Computed values

According to r2SCAN+rVV10, MnPt₈ (space group #139) has a net magnetic moment of 5.31 μB per formula unit.

According to r2SCAN, Ga₅Ge₂ (space group #5) has a net magnetic moment of 0.00 μB per formula unit.

According to r2SCAN+rVV10, cubic perovskite barium metasilicate (space group #221) has a net magnetic moment of 0.00 μB per formula unit.

According to r2SCAN, LiBaPt (space group P-6m2) has a net magnetic moment of 0.00 μB per formula unit.

At the HSEsol level, Ra2HgSe2 (space group P4/nmm) shows a net magnetic moment of 0.00 μB per formula unit.

According to r2SCAN, La₃PdRh (space group #14) has a net magnetic moment of 0.00 μB per formula unit.

At the r2SCAN+rVV10 level, NbSi₂Te₂Ti (space group #99) shows a net magnetic moment of 0.00 μB per formula unit.

According to r2SCAN, CuHg₃Mg₅ (space group #193) has a net magnetic moment of 0.00 μB per formula unit.

According to r2SCAN+rVV10, RbKPaBr6 (space group P-31c) has a net magnetic moment of 1.00 μB per formula unit.

According to PBEsol, MnS₃Y (space group #194) (remark: another spin order may be lower) has a net magnetic moment of 4.00 μB per formula unit.

At the r2SCANh level, O₄PdTi (space group #65) shows a net magnetic moment of 0.00 μB per formula unit.

At the r2SCAN level, AsPV (space group #12) shows a net magnetic moment of 0.00 μB per formula unit.

According to BLYP, CoMnNiPd (space group #25) (remark: another spin order may be lower) has a net magnetic moment of 6.18 μB per formula unit.

According to r2SCAN, Co₃Cu₂La (space group #191) has a net magnetic moment of 0.00 μB per formula unit.

According to PBEsol, GaMnRh₂ (space group #225) (remark: other calculations of this phase find no net moment) has a net magnetic moment of 4.07 μB per formula unit.

At the PBEsol level, InMn₂N (space group #194) (remark: not the ground state) shows a net magnetic moment of 3.25 μB per formula unit.